Calculations on the (001) surface plane of Y₃Si in Pnma (top layer Si, then Y) with DFT (r2SCAN) yield a work function Φ of 3.36 eV.
Calculations on the (10-11) surface plane of Fe₁₇Y₂C₃ in R-3m (top layer 2 Fe, then YFe₂) with DFT (r2SCAN) yield a work function Φ of 3.82 eV.
With DFT (r2SCAN), we obtain for the (0001) surface plane of Sn₃GaZr₅ in P6₃/mcm (top layer Zr₂Ga, then Zr₃Sn₃) a work function Φ of 3.20 eV.
With DFT (r2SCAN), we obtain for the (0001) surface plane of Al₉Co₂Eu in P6/mmm (top layer 6 Al, then EuCo₂Al₃) a work function Φ of 4.55 eV.
Calculations on the (110) surface plane of Bi₂SbSe₄ in C2/m with r2SCAN+rVV10 yield a work function Φ of 4.17 eV.
With hybrid DFT (HSE06), we obtain for the (110) surface plane of VZr₂Hf₂N₅ in C2/m (11.9 Å film) (remark: doubtful) a work function Φ of 3.69 eV.
Calculations on the (100) surface of Ti3O4 in I4/mmm with DFT (r2SCAN) yield a work function Φ of 2.43 eV.
With DFT (r2SCAN), we obtain for the (100) surface of B2 YRh in Pm-3m (ending in half a plane of Rh over Y) a work function Φ of 3.61 eV.
Calculations on the (0001) surface plane of Ru₃Sc₃Ge₂B in P-62m (top layer Ru₃Ge₂, then Sc₃B) with DFT (r2SCAN) yield a work function Φ of 4.62 eV.
Calculations on the (11-21) surface of ErPdSn in P-62m (ending in 2 Pd over 2 Er) with DFT (r2SCAN) yield a work function Φ of 3.67 eV.
Calculations on the (010) surface plane of PtMnB in Cmcm with DFT (r2SCAN) yield a work function Φ of 4.29 eV.
With r2SCAN+SOC, we obtain for a (10-10)-oriented film of iron diboride (about 10 Å thick, with Mn for the outermost Fe) (remark: doubtful) a work function Φ of 4.51 eV.
With DFT (r2SCAN), we obtain for the (111) surface plane of PdLi₃ in Fm-3m (top layer Li, then Li and Pd) a work function Φ of 2.90 eV.
With HISS, we obtain for the (10-10) surface plane of GaY₆As₂ in P-62m (20.3 Å film) a work function Φ of 2.86 eV.
With DFT (r2SCAN), we obtain for the (21-31) surface of Zr2W3Re in R-3m a work function Φ of 3.77 eV.
With DFT (r2SCAN), we obtain for the (0001) surface of RaCuAl4Si2 in R-3m a work function Φ of 1.87 eV.
With DFT (r2SCAN), we obtain for the (041) surface plane of GaSmSb₂ in C222₁ a work function Φ of 3.91 eV.
Calculations on the (221) surface plane of Os₃Ta in Pm-3m with DFT (r2SCAN) yield a work function Φ of 4.65 eV.
With DFT (r2SCAN), we obtain for the (001) surface of LaCo2As2 in I4/mmm (ending in La over As) a work function Φ of 2.53 eV.
Calculations on the (10-11) surface of Sc3AlN2 in P63/mmc (ending in Al (out of ScAlN) over Sc, ScN (out of ScAlN), Sc, N, AlN (out of ScAlN) and Sc) with DFT (r2SCAN) yield a work function Φ of 3.10 eV.
Calculations on the (11-2) surface plane of GaFe₃Mn in P2₁/m with DFT (r2SCAN) yield a work function Φ of 3.83 eV.
Calculations on the (110) surface plane of InPt₂Sr₂ in C2/c (top layer a half layer of Sr, then Pt) with DFT (r2SCAN) yield a work function Φ of 2.23 eV.
With PBEsol+SOC, we obtain for the (110) surface plane of CuMnZr₂ in P4/mmm (4.5 Å film) a work function Φ of 3.82 eV.
With DFT (r2SCAN), we obtain for the (111) surface plane of Zn₄Ir₂Pr in P4₂/mnm a work function Φ of 3.78 eV.